PET-OMat-S (machine-learned potential) gives rhombohedral Cu4 Ru1 Zn2 [R3m] a softest optical mode frequency at q = 0 (negative if unstable) of 39.88 1/cm.

r2SCAN+rVV10 gives monoclinic Na2SrP2S6·8H2O [C2/c] an electron mass parallel to the b-axis of 0.94 m₀, an electron m* at 2° relative to the c axis of 1.0 m₀ and an effective mass of electrons at an angle of 2° to the normal of the (100) plane of 1.8 m₀.

DFT (r2SCAN) gives orthorhombic Ca1 In4 Ni1 [Cmcm] a principal plasma energy ratio ħω_p,mid/ħω_p,max of 0.82, a fraction of incident solar radiation absorbed by a flat surface of 32 %, a visible light transmittance of a film 200 nm thick of 0.00 %, a plasmonic figure of merit −ε′/ε″ at 555 nm of 0.51, an optical reflectance for 555 nm light of 64 % and a polarization contrast in reflectance at 555 nm of 6 points.

hybrid DFT (HSE06) predicts that triclinic ordered Sn1.5Ge1.5Cl8 [P1] (under uniaxial strain of +4.5% in the [100] direction, other dimensions fixed) has a calculated energy gap of 2.46 eV.